Computed values

When Al incorporated on the Ge sublattice in CaIrO3-type MgGeO3 is calculated with r2SCAN with HSE06 band edges (remark: further charges may be stable), the transition level ε(0/1−) measured from the VBM is 1.42 eV and the transition level ε(0/1−) measured down from the CBM is 3.32 eV.

We ran DFT-r2SCAN on Ca2Ni3Cu4 (space group Fmmm) and found that its abs(C_Q) for Cu is 20.0 MHz and its maximum copper nuclear quadrupole resonance (NQR) frequency is 11.0 MHz.

When cubic SiAs2 is calculated with DFT-r2SCAN, the ratio of absorption cross-section to particle volume for a small sphere suspended in water at wavelengths of 400 to 700 nm is 6.4 μm²/μm³ and the ratio of absorption cross-section to particle volume for a small sphere suspended in water at wavelengths of 700 to 1350 nm is 2.9 μm²/μm³.

When Sr substituting for Ca in CaPd3Au2 (space group P6/mmm) (1 in 6) is calculated with DFT-r2SCAN, the substitutional energy is -0.21 eV.